Calculated properties

crystal, space group, theory, remark, result
Sr2Mg2ZnCu3Si4, Cm, r2SCAN, -, unit cell volume 446.7 Å³; number of formula units Z 2; volume per atom 18.61 Å³
GaCu₂KS₃, Ama2, r2SCAN, -, unit cell volume 569.8 Å³; number of atoms in the cell 28; volume per atom 20.35 Å³
AuNi, R3̄m, r2SCAN, doubtful, "unit cell volume (hexagonal axes, 6 atoms) 85.90 Å³; volume per atom 14.32 Å³"
Al₃Cu₂, P3̄m1, EAM (force field), -, unit cell volume (Z = 1) 79.78 Å³
CuSO₄·5H₂O, P1̄, BLYP, -, unit cell volume 406.1 Å³; number of formula units Z 2
GePb₄C₄Sn, I4̄, PET-OMAD-S (machine-learned potential), -, unit cell volume 396.9 Å³; number of formula units Z 2; volume per atom 19.85 Å³
Ni₁₂LaB₆, Cmc2₁, PBE0, -, unit cell volume (Z = 4) 766.8 Å³
TiFePt2, I4/mmm, r2SCAN, -, unit cell volume (Z = 2) 115.6 Å³
V₂NbTa₃N₆, P6̄, PBEsol, -, unit cell volume 125.9 Å³; number of formula units Z 1; volume per atom 10.49 Å³
thortveitite-type cadmium pyroarsenate, -, HSE06, -, unit cell volume 304.9 Å³; number of atoms in the cell 22; volume per atom 13.86 Å³
YGaI, P-3m1, r²SCAN+rVV10, -, unit cell volume (Z = 2) 171.7 Å³
WKO₃, P6₃/mmc, r2SCAN, -, unit cell volume (30 atoms) 389.1 Å³
GaAlIn₂Pd₁₂, I4/mmm, SevenNet-l3i5 (machine-learned potential), -, unit cell volume (32 atoms) 505.6 Å³
InAl7N8, P3m1, PET-OMat-S (machine-learned potential), -, unit cell volume 180.0 Å³; number of formula units Z 1
NaYBiI, P4/mmm, MACE-MPA-0 (machine-learned potential), -, unit cell volume (Z = 1) 131.7 Å³
sodium diselenide, R3m, BLYP, -, unit cell volume (hexagonal axes) 336.5 Å³; number of atoms in the cell 12
LiBPO₄F, P2₁, r2SCAN, -, unit cell volume (16 atoms) 173.9 Å³
Co₂YLaGe₂Si₄, Amm2, PBEsol, -, unit cell volume 327.6 Å³; number of formula units Z 2; volume per atom 16.38 Å³
Pt₆Pd, C2/m, PBEsol, -, unit cell volume (14 atoms) 209.0 Å³
CdAlNi₁₂Mn₂, I4/mmm, PBEsol, -, unit cell volume 358.3 Å³; number of formula units Z 2
Ca12Ag6Al, Im-3, r2SCAN, -, unit cell volume 1156 Å³; number of formula units Z 2; volume per atom 30.43 Å³
Ir₂₅Mn₃, R3, r2SCAN, -, "unit cell volume (hexagonal axes, 84 atoms) 1186 Å³"
MoInO₃, P2₁/m, r²SCAN+U+rVV10, -, unit cell volume 142.8 Å³; number of formula units Z 2; volume per atom 14.28 Å³
VZrSi, P4/nmm, r2SCAN, -, unit cell volume 97.86 Å³; number of formula units Z 2